DFT results

Task: estimate the r²SCAN shifted to the HSE06 gap result for SrScBS4 (P2_1/m, No. 11).
Answer: static refractive index n(0) 2.41, electronic part of the relative permittivity (ε_el) 5.83, refractive index at a wavelength of 589 nm 2.55, long-wavelength birefringence 0.084, birefringence at 589 nm 0.112 and photon energy at which the direct absorption coefficient reaches 1 μm⁻¹ 2.84 eV